Computed values

[r²SCAN+U] Y₂CoO₅ in #62: mean Bader charge (Y) = 2.26 e, mean Bader charge (Co) = 1.71 e, mean Bader charge (O) = -1.25 e